Computed values

We ran r²SCAN+rVV10 on a Fm-3m calcium fluoride (111)/graphene junction (remark: this method missed its lab check) and found that its film k-value (static, out-of-plane) is 6.91.